According to r²SCAN, Ba2Sr4Hf3O10S2 (Cmce) has a hole self-trapping energy of 0.03 eV and a depth of the self-trapped hole's level of 1.14 eV.